Computed values

Task: estimate the r²SCAN+U result for MgFe2Cr3O8 in Cm.
Answer: CBM effective mass 37.00 m₀

Q: What does r²SCAN+rVV10 with HSE06 band edges give for substitutional Li on the Zn site in ordered Mg₀.₇₅Zn₀.₂₅Te in P4̄3m, no. 215 (remark: further charges may be stable)?
A: The emission FWHM at room temperature for electron capture in charge state 0 is 0.41 eV.

Q: What does r2SCAN give for substitutional Cl on the F site in BiF₄Li in I4₁/a, no. 88 (substitution level 1/16)?
A: The substitutional energy is 2.5 eV.

Q: What does r²SCAN+rVV10 give for Co(ClO4)2 in R-3?
A: The mean Co Bader volume is 9.0 Å3, the mean Cl Bader volume is 5.4 Å3 and the mean O Bader volume is 14.0 Å3.

Task: estimate the r²SCAN with HSE06 band edges result for substitutional Cl on the S site in CuS₂Y in Pnma, no. 62 (4c position, (x, y, z) = (0.3, 0.25, 0.26), growth chemical potentials minimizing the defect's E_form) (remark: further charges may be stable).
Answer: formation energy ΔE_f with the Fermi level at the center of the bandgap 0.79 eV

Q: What does HSE06 give for substitutional vanadium on the Mo site in BaMoO₆Se in P2₁/c, no. 14?
A: The (+3/+1) level relative to the valence band maximum is 1.24 eV, the (+3/+1) level's depth below the conduction band minimum is 3.19 eV, the (+1/-1) level relative to the valence band maximum is 1.96 eV and the (+1/-1) level's depth below the conduction band minimum is 2.47 eV.

Q: What does r²SCAN+D3(BJ) give for NSbSe in P2₁/c, no. 14 (+2% equibiaxial strain in (001), other strain components zero) (remark: doubtful)?
A: The CBM effective mass is 0.72 m₀.

Q: What does r2SCAN give for AcAl₃Pd₂ in P6/mmm, no. 191?
A: The E_form is -0.8 eV/atom.

Task: estimate the r²SCAN shifted to the HSE06 gap + spin-orbit coupling result for AcClTe in P4/nmm, no. 129.
Answer: computed offset of the absorption onset above the band gap 0.71 eV, photon energy at which the direct absorption coefficient reaches 10 μm⁻¹ 3.40 eV, direct absorption coefficient at 589 nm 1.0 per μm and ideal solar cell efficiency η (thickness L = 0.5 μm, direct absorption) 15.0 %

Task: estimate the r²SCAN + spin-orbit coupling result for electron transport in DyKS₂ in R3̄m, no. 166.
Answer: maximum power factor per unit relaxation time (PF/τ) at room temperature 12 ×10¹⁰ W/(m K² s), maximum power factor per unit relaxation time (PF/τ) at 600 K 34 ×10¹⁰ W/(m K² s) and maximum power factor per unit relaxation time (PF/τ) at 900 K 62 ×10¹⁰ W/(m K² s)

Q: What does DD-RSH-CAM give for substitutional B on the C site in CN₄Si₂ in Aea2, no. 41 (remark: further charges may be stable)?
A: The 0–0 transition energy for electron capture starting from charge state 0 is 4.83 eV, the relaxation energy E_rel (electron capture, initial charge 0) is 0.78 eV, the mean phonon energy of the q → q − 1 electron-capture transition with q = 0 is 108 meV, the lower bound on the Huang–Rhys factor S for electron capture in charge state 0 is 7.2, the classical barrier for nonradiative electron capture in the 0 charge state is 5.30 eV and the emission peak energy for radiative electron capture in charge state 0 is 4.05 eV.

Task: estimate the r²SCAN+rVV10 result for NaNbO₇Se₂ in Cmc2₁, no. 36.
Answer: convex hull distance ΔE_hull 0.0 meV atom⁻¹, atomization energy per atom 4.75 eV/atom and mass per unit volume 4.25 g cm⁻³

Task: estimate the HSE06 result for Ga₂HfS₂Se₂ in P3̄m1, no. 164.
Answer: computed smallest valence-to-conduction band separation at the same k-point 1.93 eV and computed E_g (with SOC) 1.20 eV

Q: What does r²SCAN+rVV10 give for Bi₃TeY₄ in I4/mmm, no. 139?
A: The shear modulus of elasticity is 38.4 GPa, the Young modulus is 95.8 GPa, the Poisson's ratio is 0.25, the mass per unit volume is 7.53 g cm⁻³, the bulk modulus is 62.6 GPa and the A^U is 1.3.

Task: estimate the r²SCAN+rVV10 result for Br₄KSc in C2/c, no. 15.
Answer: CBM effective mass 9.30 m₀

Task: estimate the r2SCAN result for AuCFeY₂ in P4/mmm, no. 123.
Answer: L* value 76, CIELAB a* -2, CIE b* 3 and CIE 1976 a,b chroma 3

Task: estimate the r2SCAN result for Ni₆Sc₅Y in Cmmm, no. 65.
Answer: (ρλ)_max (worst transport axis) 9.17 ×10⁻¹⁶ Ω m²

Q: What does r2SCAN give for F₈MoNa₂ in P1, no. 1?
A: The CBM effective mass is 11.00 m₀.

Q: What does PET-OMat-S (machine-learned potential) give for Cu₇Ni in Fm3̄m, no. 225?
A: The atomic volume is 12 Å³/atom.

Q: What does r2SCAN give for Al₂RhY₆ in P6̄2m, no. 189?
A: The interband ε_2 at 3 eV is 10 and the interband ε_2 at 5 eV is 6.5.

Task: estimate the r2SCAN result for Ga₃Ir₂Sr in Cmcm, no. 63.
Answer: bulk elastic modulus 112 GPa

Q: What does r2SCAN give for MnScSn₂ in Pbam, no. 55?
A: The highest magnetic moment on any atom is 3.70 Bohr magnetons, the saturation magnetic polarisation J_s is 0.46 T, the unsigned degree of spin polarisation at E_F is 19 % and the energy of the lowest non-ferromagnetic order relative to the ferromagnetic state is 4.8 meV per magnetic atom.

Task: estimate the r²SCAN+rVV10 shifted to the HSE06 gap result for BaSrMgTe3 in Pnma.
Answer: computed offset of the absorption onset above the band gap 0.42 eV, photon energy at which the direct absorption coefficient reaches 10 μm⁻¹ 3.44 eV, direct absorption coefficient at 589 nm 0.00 per μm and ideal solar cell efficiency η (thickness L = 0.5 μm, direct absorption) 6.9 %

Q: What does r2SCAN give for Sc4HfTiIn6 in I4/mmm (+2.25% biaxial strain in the (001) plane, other dimensions held)?
A: The lowest q = 0 optical phonon frequency ν_opt (minus sign if imaginary) is 62.72 cm-1.